Computed values

Calculations on monoclinic Pr₅Ta₂O₁₂ in C2/m with r2SCAN yield a mean electron effective mass of 4.30 electron masses.

With r2SCAN, we obtain for a neutral C vacancy defect (site 3 of 3) in monoclinic GaSi₃C₃N in Pm (32-atom cell) a mean outward shift of the defect site's first shell of neighbours of -0.039 Å and a largest shift of a host atom of 0.222 Å.

Calculations on hexagonal KLu₃F₁₀ in P6₃mc with r2SCAN yield a mean Bader charge (K) of 0.92 e, a mean Bader charge (Lu) of 2.38 e and a mean Bader charge (F) of -0.81 e.

Calculations on monoclinic Y₃Rh₇As₄ in C2/m with r2SCAN yield a nearest neighbours (Rh–As) of 2.45 Å, a nearest neighbours (Y–As) of 2.88 Å and a nearest neighbours (Y–Rh) of 2.91 Å.

Calculations on the (010) surface of In2Ga3P2Sb3 in Cm (4.2 Å film) with HSE06 yield a calculated smallest direct gap of 2.205 eV.

Calculations on cubic ScTiCoIr in F4̄3m with r2SCAN yield a net magnetic moment of 0.25 μB per atom.

With HSE06, we obtain for cubic TaW₂Ru in F4̄3m a density of states within about 0.2 eV of the Fermi level of 0.529 states/eV per atom and a mean Fermi velocity of 4.794 10⁵ m/s.

Calculations on Li4Ba3Cu2Ge2SiS12 in C2 with r2SCAN yield a volume of 22.3 Å³ per atom.

With r2SCAN+rVV10, we obtain for trigonal LiCu₅I₆ in P3m1 a field gradient Vzz (Li) of 0.00 ×10²¹ V/m².

Calculations on Hf4O in Cmce with r2SCAN yield a shear modulus of 84 GPa and a Young's modulus of 211 GPa.

With r2SCAN, we obtain for SmZr2N3 in P63mc a density of 7.86 g/cm³, an energy above competing phases of 35 meV/atom and a states at Fermi level of 0.15 per eV per atom.

Calculations on Nb2GaC MAX phase in P63/mmc (+2.4% biaxial strain in the (10-10) plane) with PBEsol yield a lowest optical phonon at the zone centre (negative if imaginary) of 75.79 cm⁻¹.